MACE-MPA-0 (machine-learned potential) predicts that ordered Mo₀.₅W₀.₅PtPd [Pmm2] has a unit cell volume (12 atoms) of 184.0 Å³.
hybrid DFT (HSE06) gives YAgGa₂Al [F222] a unit cell volume (20 atoms) of 382.6 Å³.
DFT (r2SCAN) gives yttrium orthoniobate (YNbO₄) [F4̄3m] a unit cell volume (24 atoms) of 771.0 Å³ and a volume per atom of 32.12 Å³.
DFT-PBEsol predicts that zinc-blende GaAs [F-43m] has a unit cell volume of 181.4 Å³ and a number of atoms in the cell of 8.
DFT (r2SCAN) gives CoPd₃ [Pm3̄m] a unit cell volume (Z = 1) of 56.96 Å³.
PET-OMAD-S+D3(BJ) (machine-learned potential) gives Y₃Ge₆N₁₁ [P4bm] a unit cell volume (40 atoms) of 509.0 Å³.
DFT-PBEsol predicts that Co₃Cu₃In₂Bi₂ [Pmm2] has a unit cell volume of 167.7 Å³ and a number of formula units Z of 1.
r2SCAN+rVV10 gives RbIn₄I₅ [I4/m] a unit cell volume (Z = 2) of 848.2 Å³ and a volume per atom of 42.41 Å³.
DFT (r2SCAN) predicts that TiNb [P-3c1] has a unit cell volume (24 atoms) of 426.0 Å³ and a volume per atom of 17.75 Å³.
r2SCAN+rVV10 gives C₁₅H₁₂N₄S [P1̄] a unit cell volume of 668.8 Å³ and a number of formula units Z of 2.
r2SCAN+U gives KMo₂O₆ [P4/mmm] a unit cell volume (9 atoms) of 114.8 Å³.
DFT-PBEsol gives Ag₂InF₅ [Cmcm] a unit cell volume (32 atoms) of 548.7 Å³.
DFT (r2SCAN) gives CaY₂AlO [P4/mmm] a unit cell volume of 106.3 Å³ and a number of atoms in the cell of 5.
DFT-PBEsol gives Zr₄Ir₄Fe₃Co [P2/m] a unit cell volume of 181.5 Å³ and a number of atoms in the cell of 12.
DFT (r2SCAN) predicts that LaCoSi₂ [Cmcm] has a unit cell volume (Z = 4) of 286.2 Å³.
PET-OMat-S (machine-learned potential) gives Fe₂Co₅Ni [I4/mmm] a unit cell volume (16 atoms) of 176.5 Å³.